Computed values

| Compound | Symmetry | Theory | Elastic modulus c46 [GPa] |
|---|---|---|---|
| Ca3Ga4Al7 | C2/m | DFT-r2SCAN | 1.7 |